Simulation summary

Q: What does GGA-PBEsol give for Mg2CdC3N6 in C2/m (remark: doubtful: two programs disagree under PBEsol)?
A: The direction-averaged lattice contribution to the thermal conductivity at 300 K is 7.359 W m-1 K-1 and the average lattice thermal conductivity of the isotopically pure crystal at 300 K is 7.423 W m-1 K-1.

Task: estimate the PET-OMAD-S (machine-learned potential) result for tetragonal GeSiC2 in P-4m2, No. 115 (4 GPa).
Answer: direction-averaged lattice contribution to the thermal conductivity at 300 K 225.3 W m-1 K-1, lattice thermal conductivity perpendicular to the c axis at 300 K 239.6 W m-1 K-1, phonon thermal conductivity along the c-axis at 300 K 196.7 W m-1 K-1 and average lattice thermal conductivity of the isotopically pure crystal at 300 K 383.7 W m-1 K-1